Simulation summary

Calculations on tetragonal Pb2Pt (I4/mcm) with r2SCAN yield a cell volume of 286.1 Å³, a number of atoms in the cell of 12 and a volume per atom of 23.84 Å³.
Calculations on tetragonal Al2CoGeTc4 (P4/mmm) with r2SCAN yield a cell volume (8 atoms) of 106.6 Å³.
Calculations on Mg2Mn(CN2)3 (C2/m) with r2SCAN yield a cell volume (Z = 2) of 265.4 Å³ and a volume per atom of 11.06 Å³.
With MACE-MPA-0 (machine-learned potential), we obtain for monoclinic Bi2MgO4 (C2/m) a cell volume of 209.7 Å³ and a number of atoms in the cell of 14.
With SevenNet-l3i5 (machine-learned potential), we obtain for trigonal BCaO5Sb (P3121) a cell volume of 314.4 Å³, a number of formula units Z of 3 and a volume per atom of 13.10 Å³.
Calculations on monoclinic Al2Ba4Hf2O11 (Cm) with r2SCAN yield a cell volume (38 atoms) of 568.1 Å³ and a volume per atom of 14.95 Å³.
With rSCAN, we obtain for cubic Ba2P (Fm-3m) a cell volume of 458.8 Å³ and a number of formula units Z of 4.
Calculations on HfZr2Se6 (Immm) with LDA yield a cell volume (Z = 2) of 396.1 Å³.
With r2SCAN, we obtain for rhombohedral Co3Ga4 (R-3m) a cell volume (hexagonal axes, Z = 3) of 269.8 Å³.
With PBEsol, we obtain for monoclinic AuCu5Sn6 (C2/m) a cell volume of 456.4 Å³ and a number of formula units Z of 2.
With MACE-MPA-0 (machine-learned potential), we obtain for Na5CoSO2 (P4/mmm) a cell volume (9 atoms) of 175.9 Å³.
With PET-MAD-S 1.6 (machine-learned potential), we obtain for orthorhombic Ag2Au2In3Sn5 (Fmm2) a cell volume of 1196 Å³ and a number of formula units Z of 4.
With r2SCAN, we obtain for Cu2Ga2Te3Se (C2) a cell volume of 413.9 Å³ and a number of formula units Z of 2.
Calculations on monoclinic Au2Cs3P2Rb (Pm) with PBEsol+D3(BJ) yield a cell volume of 236.1 Å³ and a number of formula units Z of 1.
With r²SCAN+rVV10, we obtain for AgCuHgSiS4 (I-4) a cell volume (16 atoms) of 326.4 Å³.
With PET-OMat-S (machine-learned potential), we obtain for tetragonal Ga5HfSc2 (I4mm) a cell volume of 292.7 Å³, a number of atoms in the cell of 16 and a volume per atom of 18.30 Å³.